Calculated properties

r2SCAN predicts that orthorhombic K2O2 (potassium oxide) [Cmce] (at 300 K) has a lattice thermal conductivity along the a axis within a single 100 nm grain of 2.5 W/mK, a lattice thermal conductivity κ_L of an individual 100 nm crystallite along the b axis of 2.2 W/mK and a κ_L along c in a single 100 nm grain of 2.5 W/mK.
r2SCAN predicts that rhombohedral MgHfN2 (magnesium hafnium nitride) [R-3m] (at 300 K) has a lattice thermal conductivity along the a axis within a single 100 nm grain of 14 W/mK, a lattice thermal conductivity κ_L of an individual 100 nm crystallite along the b axis of 14 W/mK and a κ_L along c in a single 100 nm grain of 5.2 W/mK.
r2SCAN gives Ca3Sn2O7 [Cmc21] (at 600 K) a lattice thermal conductivity along the a axis within a single 100 nm grain of 2.0 W/mK, a lattice thermal conductivity κ_L of an individual 100 nm crystallite along the b axis of 2.4 W/mK and a κ_L along c in a single 100 nm grain of 2.5 W/mK.
r2SCAN+rVV10 predicts that β-TcCl3 (at 600 K) has a lattice thermal conductivity along the a axis within a single 100 nm grain of 3.5 W/mK, a lattice thermal conductivity κ_L of an individual 100 nm crystallite along the b axis of 4.1 W/mK and a κ_L along c in a single 100 nm grain of 0.76 W/mK.
r2SCAN+U gives brownmillerite Cr2Ca2O5 (at 300 K) a lattice thermal conductivity along the a axis within a single 100 nm grain of 3.0 W/mK, a lattice thermal conductivity κ_L of an individual 100 nm crystallite along the b axis of 3.2 W/mK and a κ_L along c in a single 100 nm grain of 2.9 W/mK.
r2SCAN predicts that monoclinic InLiP2O7 [P21] (at 600 K) has a lattice thermal conductivity along the a axis within a single 100 nm grain of 1.4 W/mK, a lattice thermal conductivity κ_L of an individual 100 nm crystallite along the b axis of 1.4 W/mK and a κ_L along c in a single 100 nm grain of 1.4 W/mK.
r2SCAN+rVV10 predicts that demicheleite-(Cl) (BiSCl) [Pnma] (at 300 K) has a lattice thermal conductivity along the a axis within a single 100 nm grain of 0.50 W/mK, a lattice thermal conductivity κ_L of an individual 100 nm crystallite along the b axis of 2.2 W/mK and a κ_L along c in a single 100 nm grain of 0.59 W/mK.
r2SCAN+rVV10 gives CoFeS2 [Aem2] (at 300 K) a lattice thermal conductivity along the a axis within a single 100 nm grain of 7.2 W/mK, a lattice thermal conductivity κ_L of an individual 100 nm crystallite along the b axis of 7.9 W/mK and a κ_L along c in a single 100 nm grain of 1.2 W/mK.
r2SCAN gives trigonal ZnSrAsO [P-3m1] (at 300 K) a lattice thermal conductivity along the a axis within a single 100 nm grain of 5.7 W/mK, a lattice thermal conductivity κ_L of an individual 100 nm crystallite along the b axis of 5.7 W/mK and a κ_L along c in a single 100 nm grain of 2.8 W/mK.
r2SCAN predicts that orthorhombic YAuSnS3 (yttrium gold tin sulfide) [Pnma] (at 600 K) has a lattice thermal conductivity along the a axis within a single 100 nm grain of 0.46 W/mK, a lattice thermal conductivity κ_L of an individual 100 nm crystallite along the b axis of 0.76 W/mK and a κ_L along c in a single 100 nm grain of 0.50 W/mK.
r2SCAN predicts that clinopyroxene ScNaGe2O6 (at 300 K) has a lattice thermal conductivity along the a axis within a single 100 nm grain of 2.0 W/mK, a lattice thermal conductivity κ_L of an individual 100 nm crystallite along the b axis of 2.1 W/mK and a κ_L along c in a single 100 nm grain of 3.4 W/mK.
r2SCAN+U+rVV10 gives monoclinic VHg3S2F6 [C2/m] (at 300 K) a lattice thermal conductivity along the a axis within a single 100 nm grain of 0.80 W/mK, a lattice thermal conductivity κ_L of an individual 100 nm crystallite along the b axis of 1.1 W/mK and a κ_L along c in a single 100 nm grain of 0.70 W/mK.
r2SCAN gives PdGeF6 [R-3] (at 300 K) a lattice thermal conductivity along the a axis within a single 100 nm grain of 4.4 W/mK, a lattice thermal conductivity κ_L of an individual 100 nm crystallite along the b axis of 4.4 W/mK and a κ_L along c in a single 100 nm grain of 5.7 W/mK.
r2SCAN+U predicts that weberite-type CrNiAg2F7 [Imma] (at 300 K) has a lattice thermal conductivity along the a axis within a single 100 nm grain of 1.2 W/mK, a lattice thermal conductivity κ_L of an individual 100 nm crystallite along the b axis of 1.3 W/mK and a κ_L along c in a single 100 nm grain of 1.1 W/mK.
r2SCAN+U gives orthorhombic Ba4FeRuO8 (barium iron ruthenium oxide) [Cmmm] (at 300 K) a lattice thermal conductivity along the a axis within a single 100 nm grain of 3.8 W/mK, a lattice thermal conductivity κ_L of an individual 100 nm crystallite along the b axis of 2.2 W/mK and a κ_L along c in a single 100 nm grain of 3.7 W/mK.